We ran harmonic phonons (r²SCAN+U, with PBEsol+U's Born charges) on Cu2FeAlO4 (P-3m1) and found that its wavenumber of the largest imaginary mode at the r²SCAN+U level (written as negative, 0 if absent) is 0 cm⁻¹, its phonon ω_max (r2SCAN+U) is 836 cm⁻¹, its centroid of the r2SCAN+U phonon DOS is 368 cm⁻¹, its r2SCAN+U top-to-bottom frequency ratio of the first phonon gap (1 if gapless) is 1, its r2SCAN+U ZPE is 68.4 meV/atom and its phonon entropy at 298 K calculated with r²SCAN+U is 154.4 J/(mol K). We ran DFT (r2SCAN) on PdK₄O₄ (I4/m) and found that its energy above the convex hull is 42 meV/atom, its E_coh is 3.24 eV atom⁻¹, its D(EF) is 0.52 per eV per atom, its unenhanced Sommerfeld coefficient γ is 10.98 mJ/(mol K²) and its ρ_calc is 3.34 g/cm³. We ran DFT (r2SCAN) on Zr6Pd7Al16 (Fm-3m) and found that its vib. entropy (50 K) is 52 J/(mol K), its vib. entropy (100 K) is 215 J/(mol K), its vib. entropy (200 K) is 542 J/(mol K), its vib. entropy (298 K) is 792 J/(mol K), its vib. entropy (600 K) is 1267 J/(mol K) and its vib. entropy (1000 K) is 1630 J/(mol K). We ran r²SCAN+rVV10 on Sr₃B₂Se₆ (C2/c) and found that its vib. entropy (50 K) is 58 J/(mol K), its vib. entropy (100 K) is 157 J/(mol K), its vib. entropy (200 K) is 296 J/(mol K), its vib. entropy (298 K) is 389 J/(mol K), its vib. entropy (600 K) is 568 J/(mol K) and its vib. entropy (1000 K) is 704 J/(mol K). When Ti6Sn2As (P-62m) is calculated with DFT (r2SCAN), the energy above the convex hull is 0.0 meV/atom, the E_coh is 4.73 eV atom⁻¹, the D(EF) is 0.55 per eV per atom, the unenhanced Sommerfeld coefficient γ is 11.70 mJ/(mol K²), the ρ_calc is 6.18 g/cm³ and the formation energy with SOC is -0.569 eV atom⁻¹. When chalcopyrite CuBSe2 (I-42d) is calculated with PET-OMAD-S (machine-learned potential), the average linear thermal expansion coefficient at 300 K is 7.683 10⁻⁶/K, the mean Gruneisen parameter ⟨γ⟩ (300 K) is 1.036, the isobaric heat capacity at 300 K is 85.56 J/(mol K) and the third-law entropy at 298.15 K is 108.32 J/(mol K). When Al₃NbTi₃ (P6₃/m) is calculated with DFT (r2SCAN), the energy above the convex hull is 71 meV/atom, the E_coh is 4.81 eV atom⁻¹, the D(EF) is 0.43 per eV per atom, the unenhanced Sommerfeld coefficient γ is 7.07 mJ/(mol K²) and the ρ_calc is 4.61 g/cm³. When Ca8IrPd2 (Cm) is calculated with DFT (r2SCAN), the energy above the convex hull is 72 meV/atom, the E_coh is 3.26 eV atom⁻¹, the D(EF) is 0.53 per eV per atom, the unenhanced Sommerfeld coefficient γ is 13.6 mJ/(mol K²), the ρ_calc is 3.60 g/cm³ and the formation energy with SOC is -0.344 eV atom⁻¹.